Calculated properties

Calculations on ZnHgSSe (#160) with PW91 yield a cell volume V (hexagonal axes, 12 atoms) of 297.3 Å³.
With r2SCAN, we obtain for Ac2GaAlO6 (P4/mmm) a unit cell volume of 118.9 Å³ and a number of formula units Z of 1.